[r²SCAN] FePt2Al4 (space group R-3m): mean spins with what they induce (Fe) = 1.91 μB
[r²SCAN] LiNbO3-type LiOsO3: mean spins with what they induce (Os) = 2.06 μB
[r²SCAN] Sr4SnRuO8 (space group P4/mmm): mean spins with what they induce (Ru) = 2.02 μB
[r²SCAN+U] SrEuTe2 (space group R-3m): mean spins with what they induce (Eu) = 6.97 μB
[r²SCAN+rVV10] C14H11GdN2O11 (space group P-1): mean spins with what they induce (Gd) = 7 μB
[r²SCAN+U+rVV10] Ni5CoBr12 (space group C2/m): mean spins with what they induce (Co) = 3 μB
[r²SCAN] HgNiO (space group Cmmm): mean spins with what they induce (Ni) = 1.3 μB
[r²SCAN] Fe2AlSi (space group Pm-3m): mean spins with what they induce (Fe) = 0.19 μB
[r²SCAN+U] Y2MnSnO6 (space group R3): mean spins with what they induce (Mn) = 5 μB
[r²SCAN] RuAsO4 (space group I41md): mean spins with what they induce (Ru) = 0.85 μB
[r²SCAN+U] Fr2RbCrF6 (space group Fm-3m): mean spins with what they induce (Cr) = 3 μB
[r²SCAN+U] Sr2CoWO6 (space group P-1): mean spins with what they induce (Co) = 3 μB
[r²SCAN] A15 Ti3Ir (space group Pm-3n): mean spins with what they induce (Ti) = 0.42 μB
[r²SCAN+rVV10] CuC6O6S2F4·6H2O (space group P-1): mean spins with what they induce (Cu) = 1 μB
[r²SCAN] TiVMnN (space group I4mm): mean spins with what they induce (V) = 1.54 μB, mean spins with what they induce (Mn) = 2.2 μB
[r²SCAN] ScZr2Al2 (space group P4/mbm): mean spins with what they induce (Sc) = 0.27 μB, mean spins with what they induce (Zr) = 0.10 μB
[r²SCAN+U] Al2CrO5 (space group Cmcm): mean spins with what they induce (Cr) = 2 μB
[r²SCAN+U+rVV10] CsKNiI4 (space group P21/m): mean spins with what they induce (Ni) = 2 μB
[r²SCAN] Sr2HfIrO6 (space group Fm-3m): mean spins with what they induce (Ir) = 0.99 μB
[r²SCAN+U] MnSc2CrO6 (space group P21/c): mean spins with what they induce (Cr) = 3 μB, mean spins with what they induce (Mn) = 4 μB
[r²SCAN+U+rVV10] Rb2CrBr2Cl2 (space group Cmce): mean spins with what they induce (Cr) = 4 μB
[r²SCAN+U] β-NiB4O7: mean spins with what they induce (Ni) = 2 μB
[r²SCAN] CuCrSnS4 (space group Imma): mean spins with what they induce (Cr) = 3 μB
[r²SCAN+U+rVV10] KTlCuBr4 (space group P-1): mean spins with what they induce (Cu) = 1 μB
[r²SCAN] ScMgTi (space group P4/nmm) (remark: The state that began with all its spins parallel has moments of quite other sizes, and lies 52 meV per spin above this order in r2SCAN, which is far less than in the model. So its spins don't follow the model, and none of these values can be relied on): mean spins with what they induce (Ti) = 1.42 μB
[r²SCAN] BaFe2P2 (space group I4/mmm): mean spins with what they induce (Fe) = 2.64 μB
[r²SCAN] ZnIrSbO6 (space group P42nm): mean spins with what they induce (Ir) = 1.88 μB
[r²SCAN+U] InTiF4 (space group C2/c): mean spins with what they induce (Ti) = 1 μB
[r²SCAN+U] BaAg2MnV2O8 (space group P-3): mean spins with what they induce (Mn) = 5 μB
[r²SCAN+U+rVV10] RbMgVCl6 (space group C2): mean spins with what they induce (V) = 2 μB
[r²SCAN] AgRuTeO6 (space group P-31c): mean spins with what they induce (Ru) = 2.79 μB
[r²SCAN+U] Cs4Rb2ZnFeO5 (space group Cm): mean spins with what they induce (Fe) = 4 μB